Computed values

| Formula | Space group | Method | Result |
|---|---|---|---|
| Ba0.5Ca0.5SnO3/BiGa0.5Lu0.5O3 on PbZrO3(001) | - | a dielectric-dependent hybrid + SOC | hole barrier from the first layer into the second -1.059 eV; computed first layer's gap 3.672 eV; computed second layer's gap 3.902 eV |
| BaTeSe3 | Pnma | HSE06 | computed band gap 1.89 eV |
| CuLaCaSeS2 | Cmcm | HSE06 | computed least direct gap 2.20 eV; computed band gap with spin-orbit coupling 2.15 eV |
| RbAgSiCl6 | P312 | r2SCAN | shear modulus (Hill average) 4.81 GPa; Young's modulus (Hill average) 13.15 GPa; elastic constant C11 30.85 GPa; elastic constant C12 21.72 GPa; elastic constant C13 10.76 GPa |
| zirconium palladium silicide (ZrPd2Si2) | I4/mmm | r2SCAN | shear modulus 62.7 GPa; Young's modulus 168 GPa; Poisson ratio 0.34; density 7.57 g/cm³; hydrostatic bulk modulus 171 GPa; universal anisotropy index 0.25 |
| Ni(HSeO3)2·4H2O | C2/c | r2SCAN+U+rVV10 and HSE06 | static permittivity 5.6 |
| lanthanum yttrium sulfide (La3YS4) | C2/m | r2SCAN | elastic constant (C11) 124 GPa; elastic constant (C12) 80.5 GPa; elastic constant (C13) 57.1 GPa; elastic constant (C22) 139 GPa; elastic constant (C23) 38.9 GPa; elastic constant (C33) 167 GPa |
| Cu4Ca2GeSi | P-3m1 | r2SCAN | energy of formation -0.32 eV/atom |